DFT results

Sc$_{2}$ZrGa$_{2}$ in P4/mbm, no. 127 | r²SCAN | permittivity at 633 nm (ε1): -1.8 | permittivity at 633 nm (ε2): 11